compound & space group & theory & remark & highest optical phonon frequency at Γ [cm^-1] \\
\hline
trigonal Pd$_{2}$Ga$_{3}$ & P-3m1 & r2SCAN & without LO-TO splitting & 218 \\